Computed values

Mn₃PS₈ (R-3m, rhombohedral) | r²SCAN+rVV10 | one-dimensional r.m.s. amplitude of vibration of manganese atoms at 0 K 0.042 Å | one-dimensional r.m.s. amplitude of vibration of phosphorus atoms at 0 K 0.048 Å | one-dimensional r.m.s. amplitude of vibration of sulfur atoms at 0 K 0.049 Å
Bi₂O(PO₄) (C2/c, monoclinic) | r2SCAN meta-GGA | one-dimensional r.m.s. amplitude of vibration of bismuth atoms at 0 K 0.034 Å | one-dimensional r.m.s. amplitude of vibration of phosphorus atoms at 0 K 0.044 Å | one-dimensional r.m.s. amplitude of vibration of oxygen atoms at 0 K 0.068 Å
CdI2-type HfTe₂ | r²SCAN+rVV10 | one-dimensional r.m.s. amplitude of vibration of hafnium atoms at 0 K 0.036 Å | one-dimensional r.m.s. amplitude of vibration of tellurium atoms at 0 K 0.037 Å
Ho₂Cu(SO₄)₂(TeO₃)₂ (P-1, triclinic) | r2SCAN meta-GGA | one-dimensional r.m.s. amplitude of vibration of holmium atoms at 0 K 0.032 Å | one-dimensional r.m.s. amplitude of vibration of copper atoms at 0 K 0.041 Å | one-dimensional r.m.s. amplitude of vibration of tellurium atoms at 0 K 0.033 Å | one-dimensional r.m.s. amplitude of vibration of sulfur atoms at 0 K 0.041 Å | one-dimensional r.m.s. amplitude of vibration of oxygen atoms at 0 K 0.060 Å
Cu (Fm-3m, cubic) | r2SCAN meta-GGA | one-dimensional r.m.s. amplitude of vibration of copper atoms at 0 K 0.042 Å
Pr2Cu2O5 (Pbam) | r2SCAN meta-GGA | one-dimensional r.m.s. amplitude of vibration of praseodymium atoms at 0 K 0.034 Å | one-dimensional r.m.s. amplitude of vibration of copper atoms at 0 K 0.038 Å | one-dimensional r.m.s. amplitude of vibration of oxygen atoms at 0 K 0.059 Å
Na3Ca2BiO6 (Fddd) | r2SCAN meta-GGA | one-dimensional r.m.s. amplitude of vibration of sodium atoms at 0 K 0.065 Å | one-dimensional r.m.s. amplitude of vibration of calcium atoms at 0 K 0.045 Å | one-dimensional r.m.s. amplitude of vibration of bismuth atoms at 0 K 0.027 Å | one-dimensional r.m.s. amplitude of vibration of oxygen atoms at 0 K 0.057 Å
AuInTe2 (I-42m) | r²SCAN+rVV10 | one-dimensional r.m.s. amplitude of vibration of gold atoms at 0 K 0.044 Å | one-dimensional r.m.s. amplitude of vibration of indium atoms at 0 K 0.047 Å | one-dimensional r.m.s. amplitude of vibration of tellurium atoms at 0 K 0.044 Å